Computed values

| Compound | Symmetry | Case | Theory | Remark | Result |
|---|---|---|---|---|---|
| SrLaFeSnO6 | Pc | - | PBEsol+DMFT | not the ground state | maximum dynamically screened moment of a d shell in the paramagnetic state 4.698 Bohr magnetons; maximum equal-time d-shell moment 4.726 Bohr magnetons |
| Ni₂AuIO₆ | R3 | on the lattice of AgNi2IO6 | PBEsol+DMFT | - | maximum dynamically screened moment of a d shell in the paramagnetic state 1.829 Bohr magnetons; maximum equal-time d-shell moment 1.881 Bohr magnetons |
| YRh2Zn3 | P6/mmm | - | PBEsol+DMFT | - | maximum dynamically screened moment of a d shell in the paramagnetic state 0.045 Bohr magnetons; maximum equal-time d-shell moment 1.066 Bohr magnetons; quasiparticle mass enhancement 1/Z 1.054 |
| V2Sn3S10 | C2/m | on the lattice of V2Sn3Se10 | PBEsol+DMFT | - | maximum dynamically screened moment of a d shell in the paramagnetic state 0.534 Bohr magnetons; maximum equal-time d-shell moment 1.815 Bohr magnetons |
| antiperovskite InTi₃N | - | - | PBEsol+DMFT | - | maximum dynamically screened moment of a d shell in the paramagnetic state 0.248 Bohr magnetons; maximum equal-time d-shell moment 1.619 Bohr magnetons; quasiparticle mass enhancement 1/Z 1.321 |
| hafnium niobium germanide Hf₂NbGe₂ | P4/mbm | - | PBEsol+DMFT | - | maximum dynamically screened moment of a d shell in the paramagnetic state 0.105 Bohr magnetons; maximum equal-time d-shell moment 1.736 Bohr magnetons; quasiparticle mass enhancement 1/Z 1.063 |
| titanium tantalum vanadium nitride TiTa₂V₃N₆ | P3m1 | - | PBEsol+DMFT | - | maximum dynamically screened moment of a d shell in the paramagnetic state 0.210 Bohr magnetons; maximum equal-time d-shell moment 1.681 Bohr magnetons; quasiparticle mass enhancement 1/Z 1.224 |
| intermetallic Fe₇Sn | I4/mmm | -1% uniaxial strain along [001] | PBEsol+DMFT | - | maximum dynamically screened moment of a d shell in the paramagnetic state 2.346 Bohr magnetons; maximum equal-time d-shell moment 2.610 Bohr magnetons |
| Mg2Ni2Al | Immm | - | PBEsol+DMFT | - | maximum dynamically screened moment of a d shell in the paramagnetic state 0.023 Bohr magnetons; maximum equal-time d-shell moment 0.894 Bohr magnetons; quasiparticle mass enhancement 1/Z 1.123 |
| iron aluminum silicide Fe₂AlSi | P4/mmm | - | PBEsol+DMFT | - | maximum dynamically screened moment of a d shell in the paramagnetic state 0.222 Bohr magnetons; maximum equal-time d-shell moment 1.594 Bohr magnetons; quasiparticle mass enhancement 1/Z 1.373 |
| niobium vanadium silicide NbV₂Si | Ama2 | - | PBEsol+DMFT | - | maximum dynamically screened moment of a d shell in the paramagnetic state 0.362 Bohr magnetons; maximum equal-time d-shell moment 1.903 Bohr magnetons; quasiparticle mass enhancement 1/Z 1.288 |
| TiAlO3 | Pnma | +3% uniaxial strain along [010], other dimensions held | PBEsol+DMFT | - | maximum dynamically screened moment of a d shell in the paramagnetic state 0.970 Bohr magnetons; maximum equal-time d-shell moment 1.314 Bohr magnetons |
| V₂CsS₂O | P4/mmm | manganese dopant on a vanadium site (Mn_{V}), 1 in 8 | PBEsol+DMFT | - | maximum dynamically screened moment of a d shell in the paramagnetic state 4.452 Bohr magnetons; maximum equal-time d-shell moment 4.508 Bohr magnetons |
| intermetallic Co₃Ni₈ | C2/m | - | PBEsol+DMFT | - | maximum dynamically screened moment of a d shell in the paramagnetic state 1.165 Bohr magnetons; maximum equal-time d-shell moment 1.716 Bohr magnetons; quasiparticle mass enhancement 1/Z 2.418 |
| molybdenum vanadium selenide Mo₂VSe₆ | C2/m | - | PBEsol+DMFT | - | maximum dynamically screened moment of a d shell in the paramagnetic state 0.642 Bohr magnetons; maximum equal-time d-shell moment 1.876 Bohr magnetons; quasiparticle mass enhancement 1/Z 1.481 |
| titanium niobium vanadium oxide Ti₂NbVO₈ | P2/m | - | PBEsol+DMFT | - | maximum dynamically screened moment of a d shell in the paramagnetic state 1.895 Bohr magnetons; maximum equal-time d-shell moment 2.154 Bohr magnetons |